Computed values

Within r²SCAN+rVV10 with HSE06 band edges, Zn on Ca's site in CaZn2Sb2 (P-3m1) (in the growth that favours it most) (remark: further charges may be stable) is found to have a formation energy for E_F in the middle of the band gap of 0.69 eV.
Within r²SCAN+rVV10 with HSE06 band edges, the point defect Al_{Sn} in SnS2 (R-3m, no. 166) (Wyckoff position 6c at (0, 0, 0.44), growth conditions giving the defect its lowest formation energy) is found to have a formation energy for E_F in the middle of the band gap of 0.83 eV.
The point defect Cl_{i} in NdOCl (P4/nmm, no. 129) (growth conditions most conducive to defect formation) was studied in r²SCAN with HSE06 band edges, where its formation energy for E_F in the middle of the band gap equals 2.79 eV.
Mg on Nd's site in Sr2NdTaO6 (P21/c) (in the growth that favours it most) was studied in r²SCAN with HSE06 band edges, where its formation energy for E_F in the middle of the band gap equals 0.52 eV.
Zr on Ac's site in TmAcWO6 (P312) (in the growth that favours it most) was studied in r²SCAN with HSE06 band edges (remark: further charges may be stable), where its formation energy for E_F in the middle of the band gap equals 1.50 eV.
Within r²SCAN+rVV10 with HSE06 band edges, the point defect Al_{Zn} in Zn2TeSe (I-42d, no. 122) (growth conditions most conducive to defect formation) is found to have a formation energy for E_F in the middle of the band gap of 0.18 eV.
The point defect H_{i} in ternary skutterudite Rh2Ge3Se3 (growth conditions most conducive to defect formation) was studied in r²SCAN with HSE06 band edges, where its formation energy for E_F in the middle of the band gap equals 1.05 eV.
Within r²SCAN+rVV10 with HSE06 band edges, Cl on O's site in Te4O9 (R-3) (site 18f at 0.03 0.18 0.9, in equilibrium with the phases into which the crystal would decompose) is found to have a formation energy for E_F in the middle of the band gap of 1.88 eV.
Within r²SCAN+rVV10 with HSE06 band edges, the point defect Sc_{Ba} in BaAgScSe3 (P21/m, no. 11) (growth conditions most conducive to defect formation) is found to have a formation energy for E_F in the middle of the band gap of 1.83 eV.
The point defect F_{O} in Sr(OH)2 (Pnma, no. 62) (Wyckoff position 4c at (0.39, 0.25, 0.35), growth conditions giving the defect its lowest formation energy) was studied in r²SCAN with HSE06 band edges, where its formation energy for E_F in the middle of the band gap equals 0.69 eV.
Within r²SCAN with HSE06 band edges, the point defect F_{O} in Mg2Ti3O8 (P63mc, no. 186) (Wyckoff position 6c at (0.16, 0.84, 0.27), growth conditions giving the defect its lowest formation energy) (remark: further charges may be stable) is found to have a formation energy for E_F in the middle of the band gap of -1.37 eV.
The point defect N_{i} in Na4CdU3N8 (R-3m, no. 166) (at the chemical potentials of the host's decomposition phases) was studied in r²SCAN with HSE06 band edges, where its formation energy for E_F in the middle of the band gap equals 1.50 eV.
Te vacancy in P2Te2O9 (Cc) (site 4a at 0.03 0.47 0.06, in the growth that favours it most) was studied in r²SCAN with HSE06 band edges (remark: further charges may be stable), where its formation energy for E_F in the middle of the band gap equals 3.93 eV.
Within r²SCAN with HSE06 band edges, the point defect N_{O} in tetragonal LaOF (P4/nmm, no. 129) (growth conditions most conducive to defect formation) is found to have a formation energy for E_F in the middle of the band gap of 0.95 eV.
The point defect Cu_{i} in α-KHF2 (growth conditions most conducive to defect formation) was studied in r²SCAN with HSE06 band edges, where its formation energy for E_F in the middle of the band gap equals 2.36 eV.
Te vacancy in MgCdZn2Te4 (I-42m) (in the growth that favours it most) was studied in r²SCAN+rVV10 with HSE06 band edges, where its formation energy for E_F in the middle of the band gap equals 2.04 eV.
Within r²SCAN+rVV10 with HSE06 band edges, the point defect Ca_{i} in SrCa2Te3 (Immm, no. 71) (growth conditions most conducive to defect formation) (remark: further charges may be stable) is found to have a formation energy for E_F in the middle of the band gap of 1.38 eV.
Within r²SCAN+rVV10 with HSE06 band edges, Ni on Zn's site in HgZnSe2 (I-42d) (in the growth that favours it most) is found to have a formation energy for E_F in the middle of the band gap of 0.48 eV.
Within r²SCAN+rVV10 with HSE06 band edges, O on I's site in Ca8AsP3I4 (R-3m) (site 9d at 0.5 0 0.5, in the growth that favours it most) (remark: further charges may be stable) is found to have a formation energy for E_F in the middle of the band gap of 2.46 eV.
Within r²SCAN with HSE06 band edges, the point defect C_{Al} in Al2CS (I-42d, no. 122) (growth conditions most conducive to defect formation) (remark: further charges may be stable) is found to have a formation energy for E_F in the middle of the band gap of 3.01 eV.
Within r²SCAN with HSE06 band edges, the point defect Al_{Zn} in ZnAlPSe (R3m, no. 160) (growth conditions most conducive to defect formation) (remark: further charges may be stable) is found to have a formation energy for E_F in the middle of the band gap of -0.02 eV.
Within r²SCAN+rVV10 with HSE06 band edges, C vacancy in C22H12N4 (P-1) (site 2i at 0.04 0.71 0.53, in equilibrium with the phases into which the crystal would decompose) is found to have a formation energy for E_F in the middle of the band gap of 0.32 eV.
Within r²SCAN with HSE06 band edges, Ba vacancy in BaP10 (Cmc21) (in the growth that favours it most) (remark: further charges may be stable) is found to have a formation energy for E_F in the middle of the band gap of 1.73 eV.
Within r²SCAN+rVV10 with HSE06 band edges, interstitial H in rock-salt SrSe (Fm-3m) (in the growth that favours it most) is found to have a formation energy for E_F in the middle of the band gap of 2.07 eV.
Within r²SCAN with HSE06 band edges, the point defect Si_{Zn} in wurtz-stannite Cu2ZnSiS4 (growth conditions most conducive to defect formation) is found to have a formation energy for E_F in the middle of the band gap of 2.18 eV.
Within r²SCAN+rVV10 with HSE06 band edges, the point defect N_{Se} in Mg3Te2Se (Cc, no. 9) (growth conditions most conducive to defect formation) (remark: further charges may be stable) is found to have a formation energy for E_F in the middle of the band gap of 1.17 eV.
Sb vacancy in AgCu2SbS4 (I-42m) (in the growth that favours it most) was studied in r²SCAN with HSE06 band edges (remark: further charges may be stable), where its formation energy for E_F in the middle of the band gap equals 1.35 eV.
N on S's site in Ba2HfSe2S2 (I4/mmm) (in the growth that favours it most) was studied in r²SCAN+rVV10 with HSE06 band edges (remark: further charges may be stable), where its formation energy for E_F in the middle of the band gap equals 1.81 eV.
Within r²SCAN with HSE06 band edges, the point defect V_{O} in ZnO (F-43m, no. 216) (growth conditions most conducive to defect formation) (remark: further charges may be stable) is found to have a formation energy for E_F in the middle of the band gap of 0.30 eV.
The point defect Hf_{Ga} in GaAs (growth conditions most conducive to defect formation) was studied in r²SCAN with HSE06 band edges, where its formation energy for E_F in the middle of the band gap equals 2.00 eV.
The point defect F_{O} in Sc3GaO6 (R-3, no. 148) (18f site at (0.03, 0.21, 0.4), most favorable growth conditions for the defect) was studied in r²SCAN with HSE06 band edges, where its formation energy for E_F in the middle of the band gap equals 0.16 eV.
Within r²SCAN+rVV10 with HSE06 band edges, the point defect V_{Zr} in ZrS2 (R-3m, no. 166) (growth conditions most conducive to defect formation) (remark: further charges may be stable) is found to have a formation energy for E_F in the middle of the band gap of 3.36 eV.